Simulation summary

1. Ga6AlN2As5 in Cm, monoclinic, uniaxially strained by -1.2% along [010]: HSE06 calculated smallest direct gap 0.781 eV, energy relative to the unstrained structure 1.214 meV/atom, uniaxial stress (+ tensile, − compressive) -1.680 GPa
2. HfZr3Ti5 in P-6m2, hexagonal: r2SCAN largest site-resolved magnetic moment 0.76 μ_B, magnetisation μ_0M 0.02 T, absolute DOS spin polarization at E_F 1 %, ferromagnetic stabilization energy relative to the lowest competing magnetic order -14 meV per magnetic atom
3. Bi2(SO4)3 in R-3c, rhombohedral: r2SCAN hull distance 40 meV/atom, cohesion energy 4.22 eV atom⁻¹, calculated density 3.96 g/cm3, formation enthalpy with spin-orbit coupling -1.358 eV atom⁻¹ [measured: Bi2(SO4)3 (phase not stated): density 5.08 g/cm³, formation enthalpy -2544.3 kJ/mol (298 K)]
4. NbMnRuRh in F-43m, cubic, Ru-99 Mossbauer data: r2SCAN Ru isomer shift relative to Ru metal -0.17 mm/s, Ru quadrupole coupling constant 0.00 mm/s
5. MgTi2O2(PO4)2 in P21/c, monoclinic: r2SCAN shear modulus μ 62.2 GPa, modulus of elasticity in tension 158 GPa, Poisson's ratio 0.27, calculated density 3.27 g/cm3, bulk modulus 107 GPa, A^U 0.48
6. K2Po in I4/mmm: DD-r2SCANH+SOC calculated energy gap 2.65 eV
7. Ni3PdSi4 in Pmm2, orthorhombic: r2SCAN shear modulus μ 70.3 GPa, modulus of elasticity in tension 186 GPa, Poisson's ratio 0.33, calculated density 6.79 g/cm3, bulk modulus 173 GPa, A^U 5.5
8. kesterite AgCuZnSnSe4, point defect V_Zn, in the growth limit that most favours this defect: r2SCAN+rVV10 with HSE06 band edges (remark: further charges may be stable) formation energy (charge -1, Fermi level at VBM) 1.58 eV, formation energy (charge -2, Fermi level at VBM) 1.84 eV
9. C4H6N6O5 in P21, monoclinic: r2SCAN+rVV10 number of 2p electrons per carbon atom in filled states 2.4, C 2p-band center vs. VBM (occupied states) -5.63 eV, number of 1s electrons per hydrogen atom in filled states 0.6, H 1s-band center vs. VBM (occupied states) -5.46 eV, number of 2p electrons per oxygen atom in filled states 4.4, O 2p-band center vs. VBM (occupied states) -3.25 eV
10. Pt2Mo-type VNi2, -1.6% biaxial strain parallel to (001): LDA density of electronic states g(E) within roughly 0.2 eV on either side of the Fermi level 0.810 states/eV per atom, mean Fermi speed 3.625 10⁵ m/s
11. Mo2S3Se in R3m, rhombohedral, neutral point defect V_Mo (site 4 of 4), 36-atom host supercell, chemical potentials taken from the elemental phases: LDA (remark: doubtful: it includes the strain energy of another functional's geometry) defect formation energy 5.90 eV
12. BaHfZnAs3 in P21/m, monoclinic: r2SCAN+rVV10 bare intraband plasma frequency ħω_p 2.46 eV, lowest principal unscreened plasma frequency 1.48 eV, lowest plasmon frequency 12.88 eV, solar absorptance of an opaque sample 61 %, visible light transmission (VLT) through a 10 nm film 47 %, width of the hyperbolic region 0.00 eV
13. YbBr2 in Pnnm, orthorhombic: r2SCAN+SOC hole-band spin splitting 0.00 meV, valence-band linear Rashba/Dresselhaus spin-splitting coefficient 0.00 eV Å, conduction-band spin splitting 0.00 meV, k-linear conduction-band spin-splitting coefficient 0.00 eV Å
14. TiSnPt2Se8 in P3m1, Sb substituting for Sn, 1 in 4: HISS density of electronic states g(E) within roughly 0.4 eV on either side of the Fermi level 0.109 states/eV per atom
15. ScRhS in F-43m, cubic: HSE06 calculated energy gap 0.32 eV
16. Sc4AuSnO in Cmcm, orthorhombic: r2SCAN real permittivity ε′ at 633 nm 1.9, imaginary permittivity ε″ at 633 nm 18
17. Cs2SeF4Cl2 in I4/m: r2SCAN lattice constant a 7.312 Å, c lattice constant 9.761 Å, calculated density 3.129 g/cm3, average distance from each atom to its closest neighbor 2.287 Å
18. C24H26Cl2CoN4O16 in P-1, triclinic: r2SCAN+rVV10 average Bader volume per N atom 9.3 Å³, average Bader volume per H atom 5.0 Å³, average Bader volume per Co atom 9.1 Å³, average Bader volume per C atom 10.0 Å³, average Bader volume per O atom 16.2 Å³, average Bader volume per Cl atom 5.5 Å³
19. AgC6F5 in Cmcm: r2SCAN+rVV10 mean net atomic charge of Ag from Bader analysis 0.45 e, mean net atomic charge of C from Bader analysis 0.49 e, mean net atomic charge of F from Bader analysis -0.68 e
20. MnFePd6 in P4/mmm, (112) surface: RPBE RPBE ΔE_ads(*H) -0.37 eV
21. K2CuBr in Cmcm, orthorhombic: PBEsol wavenumber of the lowest-lying optical phonon at the Brillouin zone centre (negative if imaginary) 22.61 1/cm
22. Ba2Pd6SbP in R-3m: r2SCAN absolute value of eQV_zz/h at the antimony nucleus 89.0 MHz, highest-frequency Sb NQR line 26.7 MHz, zz component of the P electric-field-gradient tensor in its principal axis system 2.92 ×10²¹ V/m², phosphorus electric field gradient (EFG) asymmetry parameter 0.00
23. Pd3Pt3Ag2 in C2/m, monoclinic: optB88-vdW (remark: doubtful: it includes the strain energy of another functional's geometry) formation energy from the elements -0.03 eV atom⁻¹
24. Sr2Ca6RhAg in Fm-3m, cubic: r2SCAN site-projected magnetic moment of Sr 0.10 μ_B, site-projected magnetic moment of Rh 0.15 μ_B